Calculated properties

Q: What does MACE-MPA-0 (machine-learned potential) give for Ti2CO2 [I-4m2] (remark: without LO-TO splitting)?
A: The highest-frequency Γ mode without LO–TO splitting is 651 cm-1.

Task: estimate the DFT-LDA result for HgMgS2 [R3m] (remark: without LO-TO splitting).
Answer: highest-frequency Γ mode without LO–TO splitting 341 cm-1

Q: What does DFT (PBEsol) give for TaRuCo₂ intermetallic [P4/mmm] (remark: without LO-TO splitting)?
A: The highest-frequency Γ mode without LO–TO splitting is 240 cm-1.

Q: What does DFT (PBEsol) give for cubic rhenium trioxide (P = 20 GPa) (remark: without LO-TO splitting)?
A: The highest-frequency Γ mode without LO–TO splitting is 856 cm-1.

Q: What does r2SCAN meta-GGA give for lutetium silver sulfide (LuAgS₂) [I4₁md] (remark: without LO-TO splitting)?
A: The highest-frequency Γ mode without LO–TO splitting is 296 cm-1.

Q: What does PET-OMAD-S (machine-learned potential) give for CaGa intermetallic [Cmcm] (remark: without LO-TO splitting)?
A: The highest-frequency Γ mode without LO–TO splitting is 210 cm-1.

Q: What does r2SCAN meta-GGA give for tantalum hafnium carbide (TaHfC₂) [P4/mmm] (remark: without LO-TO splitting)?
A: The highest-frequency Γ mode without LO–TO splitting is 628 cm-1.

Task: estimate the PET-OMAD-S (machine-learned potential) result for ordered InP₀.₇₅Sb₀.₂₅ [P4̄3m] (remark: without LO-TO splitting).
Answer: highest-frequency Γ mode without LO–TO splitting 297 cm-1